DFT results

| Crystal | Symmetry | Functional | Remark | Magnetic moment [μB per formula unit] |
|---|---|---|---|---|
| Rb3Li2ZnAsTe2 | Pmmn | HSE06+D3 | - | 0.00 |
| C12H24MnN6O2S4 | P21/c | HSE06+D3(BJ) | another spin order may be lower | 5.00 |
| Nb7Sn | Im-3m | DFT-PBE | - | 0.00 |
| MoCrAl2B2 | Amm2 | DFT (r2SCAN) | - | 0.00 |